the Bethe-Salpeter equation (on r²SCAN's bands, from HSE06's gap) run on CsCuCdI₆ (P2, monoclinic), gap: HSE06 finished: first bright exciton energy (based on the HSE06 gap) = 1.34 eV
the Bethe-Salpeter equation (on r²SCAN's bands, from HSE06's gap) run on RbF (R3m, rhombohedral), gap: HSE06 finished: first bright exciton energy (based on the HSE06 gap) = 6.26 eV